Crystal	Space group	System	Theory	Remark	Result
Cs3RbTlBr5	P1, triclinic	-	PBEsol	-	density 4.199 g/cc; mean nearest-neighbour (NN) spacing 3.360 Å; cell parameter a 7.059 Å; b 8.540 Å; cell length c 8.572 Å; average bond length from Cs to its 6 closest atoms 3.555 Å
Ru(10-10)/Pb2ZrTiO6(110) [perovskite (100)]	-	-	r2SCAN+rVV10	this method failed a lab check: work of separation	W_sep 2.06 J/m^2
TlBa2ReO6	R-3, rhombohedral	-	r²SCAN	-	energy above the ground-state hull 28 meV per atom; energy of cohesion 5.32 eV/atom; density 7.46 g/cc; formation energy E_f calculated with spin–orbit coupling (SOC) -2.220 eV/atom
C15H17N3O3	P-1	-	HSE06	-	calculated band gap Eg 4.68 eV
Cs2KVF6	R-3m	-	r2SCAN+U	-	volume magnetization μ0M 0.13 T
Pmn21 Cu2MgSiSe4(010) on Fd-3m Si(111)	-	-	r2SCAN+rVV10	-	shortest interatomic distance across the interface 2.26 Å
LiNb5O8	P2_1/c, monoclinic	-	r²SCAN	-	nearest-neighbour Li–O distance 1.86 Å; nearest-neighbour Nb–O distance 1.99 Å
TiAgZn	P4/nmm, tetragonal	-	r²SCAN	-	total magnetic moment per atom 0.00 μB/atom
RbPaVO5	C2/c, monoclinic	-	r²SCAN	-	on-site magnetic moment m_Pa 0.08 Bohr magnetons; on-site magnetic moment m_V 0.67 Bohr magnetons
Sr2CrTiO6	C2/m, monoclinic	-	r2SCAN+U	-	d(log moment)/d(log volume) 0.55; inverse volume compressibility 188 GPa
Cs2KIrCl6	Fm-3m, cubic	-	HSE06	-	calculated minimum direct band gap 3.55 eV; calculated energy gap including spin-orbit interaction 3.35 eV; calculated SOC-corrected minimum direct gap 3.35 eV
MgCoFe4O8	R3m, rhombohedral	T/K = 300	r2SCAN+U	-	upper cut-off frequency enclosing 50% of the integrated spectral thermal conductivity κ(ω) 72 cm⁻¹; upper cut-off frequency enclosing 90% of the integrated spectral thermal conductivity κ(ω) 153 cm⁻¹
Ti2VPtC	P4/mmm	-	r²SCAN	-	size of the V NMR quadrupolar coupling CQ 14.2 MHz; highest V NQR frequency 3.05 MHz; electric field gradient Vzz at C -0.81 ×10²¹ V/m²; EFG asymmetry parameter η at the C site 0.00
InGaO2	R-3m	(0001) surface, ending in half a plane of In over O	r²SCAN	-	work function φ 3.94 eV
Pt9Zn2Sb	P4/mmm	-	LDA	-	bulk modulus B0 254 GPa
Ni6PdO8	Fm-3m, cubic	-	r2SCAN+U and HSE06	-	optical dielectric constant 5.20; ionic dielectric constant ε_ion 5.39; refractive index (RI) 2.28; birefringence δ 0.000; sub-bandgap reflectance 0.152; electronic polarizability volume 20.6 Å³ per formula unit